Simulation summary

Within DFT-r2SCAN, hexagonal HfRuGa intermetallic in P-62m, hexagonal is found to have an energy above the convex hull of 63 meV per atom, a cohesive energy of the solid of 5.80 eV/atom, a density of states at the Fermi level of 0.68 per eV per atom, an unenhanced Sommerfeld coefficient γ of 4.77 mJ/(mol K²), a calculated density of 11.73 g/cc and a formation energy with SOC of -0.638 eV/atom.

Within DFT-r2SCAN, orthorhombic BaAu3In intermetallic in Cmcm, orthorhombic is found to have an energy above the convex hull of 50 meV per atom, a cohesive energy of the solid of 3.51 eV/atom, a density of states at the Fermi level of 0.35 per eV per atom, an unenhanced Sommerfeld coefficient γ of 4.15 mJ/(mol K²), a calculated density of 10.89 g/cc and a formation energy with SOC of -0.563 eV/atom.

Within r²SCAN+rVV10, Cs2Y7CBr18 in R-3 is found to have an energy above the convex hull of 5 meV per atom, a cohesive energy of the solid of 4.40 eV/atom, a density of states at the Fermi level of 0.37 per eV per atom, an unenhanced Sommerfeld coefficient γ of 24.4 mJ/(mol K²) and a calculated density of 4.42 g/cc.

orthorhombic CaRh2Al3 intermetallic in Cmcm, orthorhombic was studied in DFT-r2SCAN, where its energy above the convex hull equals 58 meV per atom, its cohesive energy of the solid equals 4.79 eV/atom, its density of states at the Fermi level equals 0.38 per eV per atom, its unenhanced Sommerfeld coefficient γ equals 5.46 mJ/(mol K²) and its calculated density equals 5.00 g/cc.

hexagonal Sc3CoGa5 intermetallic in P-62m, hexagonal was studied in DFT-r2SCAN, where its energy above the convex hull equals 0.0 meV per atom, its cohesive energy of the solid equals 4.10 eV/atom, its density of states at the Fermi level equals 0.32 per eV per atom, its unenhanced Sommerfeld coefficient γ equals 6.66 mJ/(mol K²) and its calculated density equals 6.00 g/cc.

In the lab, AgGaSe2 (I-42d) shows a linear thermal expansion coefficient of -15 10⁻⁶/K (single crystal, along c). In the lab, AgGaSe2 (chalcopyrite, I-42d) shows a linear thermal expansion coefficient of 6.5 10⁻⁶/K (301 K, average over axes, X-ray powder diffraction). tetragonal AgGaSe2 (silver selenogallate) in P42/m, tetragonal was studied in DFT-PBEsol, where its min. optical phonon freq. at Γ (imag. as negative) equals 37.07 1/cm, its mean linear expansion coefficient α at 300 K equals -6.630 ×10⁻⁶ K⁻¹, its linear thermal expansion coefficient perpendicular to the c axis at 300 K equals -5.218 ×10⁻⁶ K⁻¹, its linear thermal expansion coefficient parallel to the c axis at 300 K equals -9.452 ×10⁻⁶ K⁻¹, its macroscopic Grüneisen parameter at 300 K equals -0.104 and its molar heat capacity at constant pressure and 300 K equals 95.24 J/(mol K).

rhombohedral Zr2Nb3Fe intermetallic in R-3m, rhombohedral was studied in DFT-r2SCAN, where its energy above the convex hull equals 40 meV per atom, its cohesive energy of the solid equals 5.90 eV/atom, its density of states at the Fermi level equals 0.76 per eV per atom, its unenhanced Sommerfeld coefficient γ equals 10.74 mJ/(mol K²) and its calculated density equals 7.59 g/cc.

tetragonal Ta2Rh intermetallic in I4/mcm, tetragonal was studied in PBEsol+DMFT, where its electronic specific heat coefficient equals 5.379 mJ/(mol K²).

Within PBEsol+DMFT, the (10-10) face of hexagonal Zr2V3Ir intermetallic in P63/mmc, hexagonal (4.4 Å thick layer) is found to have an electronic specific heat coefficient of 33.042 mJ/(mol K²).

CoRh4 in R-3m was studied in DFT-r2SCAN, where its energy above the convex hull equals 42 meV per atom, its cohesive energy of the solid equals 5.27 eV/atom, its density of states at the Fermi level equals 1.20 per eV per atom, its unenhanced Sommerfeld coefficient γ equals 14.15 mJ/(mol K²) and its calculated density equals 11.76 g/cc.

monoclinic Cs2LiPuI6 (cesium lithium plutonium iodide) in C2/m, monoclinic was studied in r²SCAN+rVV10, where its C_V at 50 K equals 175 J/(mol K), its C_V at 100 K equals 220 J/(mol K), its C_V at 200 K equals 241 J/(mol K), its C_V at 298 K equals 245 J/(mol K), its C_V at 600 K equals 248 J/(mol K) and its C_V at 1000 K equals 249 J/(mol K).

Within PBEsol+DMFT, orthorhombic WMo3O8 (tungsten molybdenum oxide) in Immm, orthorhombic is found to have an electronic specific heat coefficient of 12.10 mJ/(mol K²).

orthorhombic Sr3Pd3Zn intermetallic in Cmcm, orthorhombic was studied in DFT-r2SCAN, where its energy above the convex hull equals 0.0 meV per atom, its cohesive energy of the solid equals 3.34 eV/atom, its density of states at the Fermi level equals 0.42 per eV per atom, its unenhanced Sommerfeld coefficient γ equals 6.93 mJ/(mol K²) and its calculated density equals 6.13 g/cc.

monoclinic Hf4Ta2C3As3 in C2/c, monoclinic was studied in DFT-r2SCAN, where its energy above the convex hull equals 14 meV per atom, its cohesive energy of the solid equals 7.06 eV/atom, its density of states at the Fermi level equals 0.25 per eV per atom, its unenhanced Sommerfeld coefficient γ equals 7.0 mJ/(mol K²), its calculated density equals 12.19 g/cc and its formation energy with SOC equals -0.987 eV/atom.

rhombohedral Ni3Pt4 intermetallic in R3, rhombohedral was studied in r²SCAN+DMFT at 600 K with a fixed double counting, where its percentage of magnetic-ion-derived states at the poorer edge of the DMFT gap E_g, reported as 0 if E_g is zero or set by a wide band equals 0.00 % and its electronic heat capacity coefficient by DMFT equals 42 mJ/(mol K²).

Within r²SCAN+rVV10, monoclinic Sr5Ag2Bi5 intermetallic in C2/m, monoclinic is found to have an energy above the convex hull of 34 meV per atom, a cohesive energy of the solid of 3.23 eV/atom, a density of states at the Fermi level of 0.34 per eV per atom, an unenhanced Sommerfeld coefficient γ of 9.6 mJ/(mol K²), a calculated density of 7.17 g/cc and a formation energy with SOC of -0.820 eV/atom.

Within DFT-r2SCAN, hexagonal Cr3AlC2 (chromium aluminum carbide) in P63/mmc, hexagonal is found to have an energy above the convex hull of 34 meV per atom, a cohesive energy of the solid of 4.94 eV/atom, a density of states at the Fermi level of 0.59 per eV per atom, an unenhanced Sommerfeld coefficient γ of 8.34 mJ/(mol K²) and a calculated density of 5.26 g/cc.

Within PBEsol+DMFT, the (10-10) face of hexagonal Mg2Ni3P (magnesium nickel phosphide) in P63/mmc, hexagonal (4.2 Å thick layer) is found to have an electronic specific heat coefficient of 15.066 mJ/(mol K²).

orthorhombic Cs2Mn3Te4 (cesium manganese telluride) in Ibam, orthorhombic was studied in r²SCAN+rVV10, where its C_V at 50 K equals 121.5 J/(mol K), its C_V at 100 K equals 180.0 J/(mol K), its C_V at 200 K equals 211.5 J/(mol K), its C_V at 298 K equals 217.8 J/(mol K), its C_V at 600 K equals 223.2 J/(mol K) and its C_V at 1000 K equals 224.1 J/(mol K).

Within DFT-r2SCAN, monoclinic Fe8Co2Ga intermetallic in C2/m, monoclinic is found to have an energy above the convex hull of 45 meV per atom, a cohesive energy of the solid of 4.60 eV/atom, a density of states at the Fermi level of 0.45 per eV per atom, an unenhanced Sommerfeld coefficient γ of 11.7 mJ/(mol K²) and a calculated density of 8.13 g/cc.

Within PBEsol+DMFT, tetragonal V3NP in I4/mcm, tetragonal is found to have an electronic specific heat coefficient of 18.225 mJ/(mol K²).

Within DFT-r2SCAN, Ba2Zn3Ga4Sn in P-4m2 is found to have an energy above the convex hull of 64 meV per atom, a cohesive energy of the solid of 2.72 eV/atom, a density of states at the Fermi level of 0.38 per eV per atom, an unenhanced Sommerfeld coefficient γ of 8.9 mJ/(mol K²), a calculated density of 6.30 g/cc and a formation energy with SOC of -0.406 eV/atom.

Within DFT-r2SCAN, orthorhombic MgFeZn intermetallic in Imma, orthorhombic is found to have an energy above the convex hull of 94 meV per atom, a cohesive energy of the solid of 2.60 eV/atom, a density of states at the Fermi level of 0.47 per eV per atom, an unenhanced Sommerfeld coefficient γ of 3.30 mJ/(mol K²) and a calculated density of 5.24 g/cc.

Sc2RuNi in P4/mmm was studied in PBEsol+DMFT, where its electronic specific heat coefficient equals 3.592 mJ/(mol K²).